r2SCAN run on Ag2SrF4 (C2/m) finished: elastic constant C44 = 4.6 GPa, elastic constant C55 = 10.2 GPa, elastic constant C66 = 3.8 GPa, elastic constant C15 = -1.7 GPa, elastic constant C25 = -10.7 GPa, elastic constant C35 = -15.9 GPa
r2SCAN run on Cs2Al2As2O7 (Imm2) finished: elastic constant C44 = 11.8 GPa, elastic constant C55 = 30.8 GPa, elastic constant C66 = 18.7 GPa